NbNi2 in P6/mmm, at 12 GPa
functional: HSE
remark: doubtful
lowest optical phonon at the zone centre (negative if imaginary): -56.33 cm⁻¹

Ba2CeYO6 in P21/c
functional: r²SCAN
states at the Fermi level per eV per atom of its element (Ba 5d): 0.034
states at the Fermi level per eV per atom of its element (Ce 5d): 0.012
states at the Fermi level per eV per atom of its element (Ce 4f): 0.36
states at the Fermi level per eV per atom of its element (Y 4d): 0.029
states at the Fermi level per eV per atom of its element (O 2p): 0.74

monoclinic Sb2SeS2 in C2/m
functional: r²SCAN+rVV10
electron mass (along b): 0.28 m_e
electron mass (at 6° from a): 0.33 m_e
electron mass (at 6° from the normal to the ab plane): 0.69 m_e

cubic MnTiF6 (manganese fluorotitanate) in Fm-3m
functional: MACE-MPA-0 (machine-learned potential)
volume: 16.3 Å³ per atom

monoclinic Cu10Hg3Zn2Sn5S20 in C2
functional: r²SCAN
elastic constant (C44): 40.1 GPa
elastic constant (C55): 23.6 GPa
elastic constant (C66): 37.7 GPa
elastic constant (C15): -9.5 GPa
elastic constant (C25): -0.5 GPa
elastic constant (C35): 9.6 GPa

ramsdellite MnO2 in Pnma, double counting: following, bands: pbesol, kelvin: 600, wavelength: 633
functional: PBEsol+DMFT at 600 K with no U on the anions
gap of the paramagnet in DMFT's optics: 1.1 eV
reflectance at 633 nm by DMFT: 30 %
absorption coefficient at 633 nm by DMFT: 10.2 per μm
photon energy at which an insulator's absorption reaches 5 per μm by DMFT: 1.6 eV
solar absorptance of a 200 nm film by DMFT: 59 %
expt.: MnO2 (phase not stated): band gap = 0.25 eV

tetragonal Co4Ni4Pd in I4/mmm
functional: r²SCAN
largest atomic moment: 2.01 μB
magnetisation: 1.22 T
size of the spin polarisation at Fermi level: 71 %
lead of parallel spins over the best other order: 103 meV per magnetic atom

triclinic C5H9Br4Hg2NO2 in P1
functional: rVV10
remark: doubtful: the cell isn't fully relaxed
bulk modulus: 14 GPa

C2H20CuLi2N6O22P6 in P-1
functional: r²SCAN+rVV10
elastic constant (C11): 36.0 GPa
elastic constant (C12): 20.2 GPa
elastic constant (C13): 25.6 GPa
elastic constant (C22): 68.8 GPa
elastic constant (C23): 41.6 GPa
elastic constant (C33): 70.6 GPa

Zn2PbSiN4 in Pm
functional: GGA-PBEsol
lowest optical phonon at the zone centre (negative if imaginary): 77.15 cm⁻¹

P-6m2 WN(0001) on R-3c Al2O3(11-23), fit 3
functional: r²SCAN+rVV10
shortest distance across: 2.16 Å
interface dipole: 2.25 eV

Ta3Cr2Mo4 in P-3m1, +0.75% uniaxial strain along [1-100]
functional: r²SCAN
lattice constant a: 4.470 Å
lattice constant c: 8.095 Å
density: 12.28 g/cm³
mean distance to the nearest neighbour: 2.660 Å
shortest distance from Ta to its first shell of neighbours: 2.679 Å
longest distance from Ta to its first shell of neighbours: 2.774 Å

CuPdAsS2 in Cmc21
functional: r²SCAN
volume: 17.6 Å³ per atom

2H-tungsten(IV) sulfide, point defect Nb_W
functional: the study of a defect (r²SCAN+rVV10, against HSE06's band edges)
defect's formation energy in mid-gap, under the growth that favours it: -0.47 eV

Heusler Ru2TiAl in Fm-3m
functional: r²SCAN
volume: 13.9 Å³ per atom

GaAlN2 in I-42d, C on N's site, in the growth that favours it most
functional: r²SCAN with HSE06 band edges
formation energy with Fermi level at valence band top (charge +2): 2.95 eV
formation energy with Fermi level at valence band top (charge 0): 3.19 eV
formation energy with Fermi level at valence band top (charge -1): 4.70 eV

triclinic C16H12N2O in P-1
functional: HSE
calculated least direct gap: 3.78 eV
calculated band gap with spin-orbit coupling: 3.73 eV

tetragonal MgGaSn2 in P4/mmm
functional: r²SCAN
width of hyperbolic range: 0.00 eV
mean interband ε2 from 800 to 2500 nm: 70

tetragonal InSnMoO6 in P42nm, at T = 300 K
functional: r²SCAN+U
cubic forces at classical thermal displacements percent of harmonic: 14
four phonon percent of heat carrying phonons scattering: 4
tunnelling percent of conductivity: 3

ZrReSi in P-62m
functional: r²SCAN
interband ε2 (0.5 eV): 24
interband ε2 (0.75 eV): 11
interband ε2 (1 eV): 15
interband ε2 (1.25 eV): 12
interband ε2 (1.5 eV): 15
interband ε2 (2 eV): 22

bcc Cr(100) grown on orthorhombic Zn2SnO4(010) [spinel (110)]
functional: r²SCAN+rVV10
shortest distance across: 1.92 Å
interface dipole: -0.29 eV

YSbSe3 in P21/m
functional: r²SCAN+D4
density: 5.19 g/cm³
energy above competing phases: 31 meV/atom

tetragonal Hg4BeS5(132) surface in I-4
functional: r²SCAN+rVV10
surface energy: 0.44 J/m²

tetragonal Ca4AsS2Cl in I4/mmm
functional: r²SCAN
energy above hull: 20 meV/atom
cohesive energy: 4.49 eV/atom
density: 2.85 g/cm³

Ca2Ge0.5Si0.5O4 in Pnma, randomly substituted solid solution
functional: HSE
calculated band gap with spin-orbit coupling: 5.62 eV
calculated least direct gap: 5.80 eV
calculated gap bowing: 0.31 eV

orthorhombic KPdPu2Se4 in Cmcm
functional: r²SCAN+rVV10
field gradient Vzz (K): 0.48 ×10²¹ V/m²
field gradient's asymmetry (K): 0.09
quadrupole coupling size (K): 0.701 MHz
highest NQR line (K): 0.351 MHz

MnH2C6O4S in C2/c
functional: r²SCAN+rVV10
remark: without LO-TO splitting
top optical phonon: 3240 cm⁻¹

RuO2/ZnO(0001) interface
functional: r²SCAN with HSE06 band edges
remark: this method failed its lab check
electron barrier: 0.87 eV
hole barrier: 1.63 eV

rhombohedral Zn4Se3Te in R3m
functional: BEEF-vdW
volume: 25.6 Å³ per atom

monoclinic LaAg3F6 in P21/c
functional: r²SCAN
volume: 14.9 Å³ per atom

tetragonal Rh2IrInB in P4/mmm
functional: r²SCAN
reflectance (450 nm): 53 %
reflectance (550 nm): 61 %
reflectance (633 nm): 62 %
reflectance (650 nm): 61 %

orthorhombic Sn2SiGe3 in Pmm2, point defect P_Ge (next to 2 Ge and 2 Si), 1/12 substitution
functional: r²SCAN
remark: doubtful
substitution energy: 0.52 eV